Computed values

formula & symmetry & theory & result \\
\hline
BiAlPAs & Cc & PET-OMat-S (machine-learned potential) & volume of the unit cell (16 atoms) 412.0 Å³; volume per atom 25.75 Å³ \\
SeSn$_{3}$Te$_{2}$ & P$\bar{3}$m1, trigonal & PET-OMat-S (machine-learned potential) & volume of the unit cell (Z = 1) 186.4 Å³ \\